Q: What does r2SCAN with HSE06 band edges give for S on the Zn site in ordered ZnTe₀.₅S₀.₅ (space group Cm) (Wyck. 2a, frac. coords. 0.23 0 0.75, most defect-favoring growth limit)?
A: The formation energy with Fermi level at valence band top (charge +2) is 2.90 eV, the formation energy with Fermi level at valence band top (charge +1) is 2.56 eV, the formation energy with Fermi level at valence band top (charge 0) is 2.78 eV, the formation energy with Fermi level at valence band top (charge -1) is 3.90 eV and the formation energy with Fermi level at valence band top (charge -2) is 5.04 eV.

Q: What does r2SCAN with HSE06 band edges give for Cd on the Se site in Be2 Cd1 Se3 (space group Fdd2) (16b position, fractional coordinates 0.03, 0.42, 0.62, optimal growth conditions for forming the defect)?
A: The formation energy with Fermi level at valence band top (charge -4) is 16.29 eV.